Computed values

At the r2SCAN meta-GGA level, NaBa4Y2B8O18Cl3 [P42nm, #102] shows a magnetic moment of 0.00 μB per formula unit.
At the B3LYP level, MgBeW2N4 [R3m] shows a total magnetic moment of 0.00 μB/formula unit.
At the PBE0 level, Cs2LiInF6 [Fm-3m, #225] shows a magnetic moment of 0.00 μB/formula unit.
According to LAK, Li6AlP3 [Imm2] has a total spin moment of 0.00 μB/formula unit.
At the r2SCAN+rVV10 level, Na2Th2Ir5Si5 [Amm2, #38] shows a magnetic moment of 0.00 μB/formula unit.
At the HSE06 hybrid DFT level, AgCuFe2O4 [P-6m2, #187] (remark: other calculations of this phase find no net moment) shows a magnetic moment per formula unit of 9.98 μB.
According to AM05, Cs2IrClBr5 [I4mm] (remark: doubtful: the smearing may have much effect on the result; another spin order may be lower) has a net magnetic moment of 1.09 μB/formula unit.
According to r2SCAN meta-GGA, FrCr5Se8 [C2/m, #12] has a net magnetic moment of 15.00 μB/formula unit.
According to DFT (PBE), YNbO4 [I41/amd] has a total magnetic moment of 0.00 μB per formula unit.
According to MN15-L, MnCN2 (manganese(II) carbodiimide) [R-3m, #166] has a magnetic moment of 0.00 μB/formula unit.
At the r2SCAN+rVV10 level, As2O2S [P21/c] shows a magnetic moment of 0.00 μB/formula unit.
According to v2-sregTM, Mn2IrO4 [Cmmm] (remark: another spin order may be lower) has a net magnetic moment of 9.00 μB per formula unit.